{"compound": "MnPt7Ge2", "space_group": "I4/mmm, #139", "method": "r2SCAN", "maximum on-site magnetic moment [Bohr magnetons]": 4.17, "μ_0M_s [T]": 0.00, "abs((N_↑ − N_↓)/(N_↑ + N_↓)) at EF [%]": 0.00, "lowest energy among non-FM spin configurations, referenced to FM [meV per magnetic atom]": -9}
{"compound": "TlCu(SO4)(OH)", "space_group": "P2_1/m, #11", "method": "r2SCAN+U+rVV10", "remark": "the magnetic order is undecided", "maximum on-site magnetic moment [Bohr magnetons]": 0.74, "μ_0M_s [T]": 0.10, "lowest energy among non-FM spin configurations, referenced to FM [meV per magnetic atom]": 0.0}
{"compound": "FeRh7Bi16", "space_group": "P1, #1", "method": "r2SCAN+rVV10", "maximum on-site magnetic moment [Bohr magnetons]": 2.52, "μ_0M_s [T]": 0.00, "abs((N_↑ − N_↓)/(N_↑ + N_↓)) at EF [%]": 0.00, "lowest energy among non-FM spin configurations, referenced to FM [meV per magnetic atom]": -27}
{"compound": "Nb3Tc4Ga2", "space_group": "I4/mmm, #139", "method": "r2SCAN", "remark": "the magnetic order is undecided", "maximum on-site magnetic moment [Bohr magnetons]": 0.48, "μ_0M_s [T]": 0.09, "abs((N_↑ − N_↓)/(N_↑ + N_↓)) at EF [%]": 26, "lowest energy among non-FM spin configurations, referenced to FM [meV per magnetic atom]": -0.2}
{"compound": "CaNi7O12", "space_group": "Im-3, #204", "method": "r2SCAN", "maximum on-site magnetic moment [Bohr magnetons]": 0.86, "μ_0M_s [T]": 0.39, "abs((N_↑ − N_↓)/(N_↑ + N_↓)) at EF [%]": 100, "lowest energy among non-FM spin configurations, referenced to FM [meV per magnetic atom]": 7}
{"compound": "V4Cr5", "space_group": "I4/mmm, #139", "method": "r2SCAN", "maximum on-site magnetic moment [Bohr magnetons]": 2.13, "μ_0M_s [T]": 0.00, "abs((N_↑ − N_↓)/(N_↑ + N_↓)) at EF [%]": 0.00, "lowest energy among non-FM spin configurations, referenced to FM [meV per magnetic atom]": -31}
{"compound": "RbFe2P2", "space_group": "I4/mmm", "method": "r2SCAN", "maximum on-site magnetic moment [Bohr magnetons]": 2.63, "μ_0M_s [T]": 0.00, "lowest energy among non-FM spin configurations, referenced to FM [meV per magnetic atom]": -274}
{"compound": "CoFe2Te3", "space_group": "Imm2, #44", "method": "r2SCAN", "maximum on-site magnetic moment [Bohr magnetons]": 3.28, "μ_0M_s [T]": 0.00, "lowest energy among non-FM spin configurations, referenced to FM [meV per magnetic atom]": -206}
{"compound": "KPo4Te3", "space_group": "R-3m", "method": "r2SCAN+rVV10", "remark": "the magnetic order is undecided", "maximum on-site magnetic moment [Bohr magnetons]": 0.25, "μ_0M_s [T]": 0.04, "abs((N_↑ − N_↓)/(N_↑ + N_↓)) at EF [%]": 88, "lowest energy among non-FM spin configurations, referenced to FM [meV per magnetic atom]": 1}
{"compound": "B20 FeSi", "measured": "FeSi (phase not stated): saturation moment per atom 0.1 μB (5 K, disordered alloy, per Fe atom, magnetisation measurements)", "method": "r2SCAN", "remark": "the magnetic order is undecided", "maximum on-site magnetic moment [Bohr magnetons]": 1.50, "μ_0M_s [T]": 0.00, "abs((N_↑ − N_↓)/(N_↑ + N_↓)) at EF [%]": 0.00, "lowest energy among non-FM spin configurations, referenced to FM [meV per magnetic atom]": -3}
{"compound": "MgCoF6", "space_group": "R-3, #148", "method": "r2SCAN+U", "remark": "the magnetic order is undecided", "maximum on-site magnetic moment [Bohr magnetons]": 0.88, "μ_0M_s [T]": 0.00, "lowest energy among non-FM spin configurations, referenced to FM [meV per magnetic atom]": 0.0}
{"compound": "Mn2Pd", "space_group": "Cmcm, #63", "method": "r2SCAN", "maximum on-site magnetic moment [Bohr magnetons]": 3.97, "lowest energy among non-FM spin configurations, referenced to FM [meV per magnetic atom]": -235}
{"compound": "Fe3O5", "space_group": "P2_1/c, #14", "method": "r2SCAN+U", "maximum on-site magnetic moment [Bohr magnetons]": 3.91, "μ_0M_s [T]": 0.00, "lowest energy among non-FM spin configurations, referenced to FM [meV per magnetic atom]": -181}
{"compound": "VRuBe2", "space_group": "I4/mmm, #139", "method": "r2SCAN", "maximum on-site magnetic moment [Bohr magnetons]": 1.34, "μ_0M_s [T]": 0.00, "abs((N_↑ − N_↓)/(N_↑ + N_↓)) at EF [%]": 0.00, "lowest energy among non-FM spin configurations, referenced to FM [meV per magnetic atom]": -125.1}
{"compound": "GdSi62P", "space_group": "R3m, #160", "method": "r2SCAN", "remark": "the magnetic order is undecided", "maximum on-site magnetic moment [Bohr magnetons]": 7.02, "μ_0M_s [T]": 0.06, "lowest energy among non-FM spin configurations, referenced to FM [meV per magnetic atom]": -1}
{"compound": "ZnFe2O4", "space_group": "R-3", "measured": "ZnFe2O4 (spinel): saturation magnetisation 0.289 T (film, nanostructure, 300 K, as-sputtered, nanocrystalline, partly amorphous, cation-disordered, field in plane); ZnFe2O4 (spinel, Fd-3m): ordered moment 4 μB (for Fe, extrapolated to 0 K)", "method": "HSE06", "maximum on-site magnetic moment [Bohr magnetons]": 3.77, "μ_0M_s [T]": 0.00, "lowest energy among non-FM spin configurations, referenced to FM [meV per magnetic atom]": -262}
{"compound": "Sc6Ge", "space_group": "C2/c, #15", "method": "r2SCAN", "remark": "the magnetic order is undecided", "maximum on-site magnetic moment [Bohr magnetons]": 0.27, "μ_0M_s [T]": 0.00, "abs((N_↑ − N_↓)/(N_↑ + N_↓)) at EF [%]": 0.00, "lowest energy among non-FM spin configurations, referenced to FM [meV per magnetic atom]": -3}
{"compound": "Cu12Fe17RuO40", "space_group": "P-1, #2", "method": "r2SCAN", "maximum on-site magnetic moment [Bohr magnetons]": 3.75, "μ_0M_s [T]": 0.00, "lowest energy among non-FM spin configurations, referenced to FM [meV per magnetic atom]": -253}
{"compound": "TiFe14Al", "space_group": "Cmmm, #65", "method": "r2SCAN", "maximum on-site magnetic moment [Bohr magnetons]": 2.82, "μ_0M_s [T]": 2.05, "abs((N_↑ − N_↓)/(N_↑ + N_↓)) at EF [%]": 28}
{"compound": "Ni2Pd5O12", "space_group": "P2/m, #10", "method": "r2SCAN+U", "maximum on-site magnetic moment [Bohr magnetons]": 1.67, "μ_0M_s [T]": 0.00, "lowest energy among non-FM spin configurations, referenced to FM [meV per magnetic atom]": -20}
{"compound": "LiMgMnIn12Ga2As16", "space_group": "Fmm2, #42", "method": "r2SCAN+rVV10", "remark": "the magnetic order is undecided", "maximum on-site magnetic moment [Bohr magnetons]": 4.01, "μ_0M_s [T]": 0.05, "abs((N_↑ − N_↓)/(N_↑ + N_↓)) at EF [%]": 69}
{"compound": "CoInSn2", "space_group": "Cm, #8", "method": "r2SCAN", "maximum on-site magnetic moment [Bohr magnetons]": 0.90, "μ_0M_s [T]": 0.00, "abs((N_↑ − N_↓)/(N_↑ + N_↓)) at EF [%]": 0.00, "lowest energy among non-FM spin configurations, referenced to FM [meV per magnetic atom]": -25}
{"compound": "C38-type MnAlGe", "measured": "ordered moment 1.7 μB (Cu2Sb type, for Mn, M(I) site), saturation magnetisation 0.36 T", "method": "PBEsol", "maximum on-site magnetic moment [Bohr magnetons]": 1.72, "μ_0M_s [T]": 0.47, "abs((N_↑ − N_↓)/(N_↑ + N_↓)) at EF [%]": 59, "lowest energy among non-FM spin configurations, referenced to FM [meV per magnetic atom]": 7}
{"compound": "TiCrSi4", "space_group": "P2, #3", "method": "r2SCAN", "maximum on-site magnetic moment [Bohr magnetons]": 1.07, "μ_0M_s [T]": 0.00, "abs((N_↑ − N_↓)/(N_↑ + N_↓)) at EF [%]": 0.00, "lowest energy among non-FM spin configurations, referenced to FM [meV per magnetic atom]": -15}